Calculated properties

Ba2TiSnO6 (Amm2, #38)
functional: r2SCAN
cell volume V (Z = 2): 272.7 Å³

α-MoSi2 (I4/mmm, #139)
functional: PBE
cell volume: 81.35 Å³
number of formula units Z: 2
volume per atom: 13.56 Å³

CBrN (Imm2)
functional: LDA
volume of the unit cell (Z = 2): 128.7 Å³
volume per atom: 21.46 Å³

Ba2SnF8 (C2/m, #12)
functional: PBEsol
volume of the conventional unit cell: 398.7 Å³
number of atoms in the cell: 22